Crystal  Symmetry  Theory  Result
BaNi3As2  C2/m  r²SCAN  arsenic 4p occupation number per atom 4.1; As 4p-band center vs. E_F (occupied states) -3.98 eV
monoclinic SrCa8Ir2  No. 12  r²SCAN  iridium 5d occupation number per atom 8.9; Ir 5d-band center vs. E_F (occupied states) -1.91 eV
orthorhombic NiVTe5  No. 63  r2SCAN+rVV10  nickel 3d occupation number per atom 8.8; Ni 3d-band center vs. E_F (occupied states) -2.42 eV; vanadium 3d occupation number per atom 4.0; V 3d-band center vs. E_F (occupied states) -1.75 eV; tellurium 5s occupation number per atom 1.9; Te 5s-band center vs. E_F (occupied states) -11.48 eV
orthorhombic YMnInS3  No. 62  r2SCAN+rVV10  sulfur 3p occupation number per atom 4.8; mean energy of the filled sulfur 3p states measured from the valence band edge -2.94 eV
monoclinic Tl2AgF8  No. 12  r²SCAN  fluorine 2p occupation number per atom 5.6; mean energy of the filled fluorine 2p states measured from the valence band edge -2.89 eV
orthorhombic La2BiCuSe5  No. 36  r2SCAN+rVV10  copper 3d occupation number per atom 9.7; mean energy of the filled copper 3d states measured from the valence band edge -1.95 eV; selenium 4p occupation number per atom 4.6; mean energy of the filled selenium 4p states measured from the valence band edge -3.00 eV
Ca2Au5Ge2  P4/mmm  r²SCAN  gold 5d occupation number per atom 9.7; Au 5d-band center vs. E_F (occupied states) -4.93 eV; germanium 4s occupation number per atom 1.6; Ge 4s-band center vs. E_F (occupied states) -9.15 eV; germanium 4p occupation number per atom 3.3; Ge 4p-band center vs. E_F (occupied states) -3.93 eV
trigonal TlAgCeF6  No. 163  r²SCAN  cerium 5d occupation number per atom 1.2; mean energy of the filled cerium 5d states measured from the valence band edge -4.27 eV; cerium 4f occupation number per atom 0.8; mean energy of the filled cerium 4f states measured from the valence band edge -3.07 eV; fluorine 2p occupation number per atom 5.5; mean energy of the filled fluorine 2p states measured from the valence band edge -3.50 eV
monoclinic La3Rh4Zn7  No. 12  r²SCAN  lanthanum 5d occupation number per atom 2.5; La 5d-band center vs. E_F (occupied states) -2.59 eV; lanthanum 4f occupation number per atom 0.2; La 4f-band center vs. E_F (occupied states) -1.81 eV; rhodium 4d occupation number per atom 8.6; Rh 4d-band center vs. E_F (occupied states) -2.32 eV
monoclinic Sr2YSnO6  No. 14  r²SCAN  yttrium 4d occupation number per atom 1.3; Y 4d-band center vs. E_F (occupied states) -1.96 eV; tin 5s occupation number per atom 0.6; Sn 5s-band center vs. E_F (occupied states) -5.51 eV; tin 5p occupation number per atom 0.9; Sn 5p-band center vs. E_F (occupied states) -3.09 eV
trigonal RbInThCl6  No. 163  r2SCAN+rVV10  rubidium 4p occupation number per atom 6.0; mean energy of the filled rubidium 4p states measured from the valence band edge -9.66 eV; indium 5s occupation number per atom 2.0; mean energy of the filled indium 5s states measured from the valence band edge -1.77 eV; indium 5p occupation number per atom 0.7; thorium 6d occupation number per atom 2.0
hexagonal TiCuSi  No. 189  r²SCAN  titanium 3d occupation number per atom 3.0; Ti 3d-band center vs. E_F (occupied states) -1.96 eV; copper 3d occupation number per atom 9.7; Cu 3d-band center vs. E_F (occupied states) -4.11 eV; silicon 3p occupation number per atom 3.4; Si 3p-band center vs. E_F (occupied states) -3.70 eV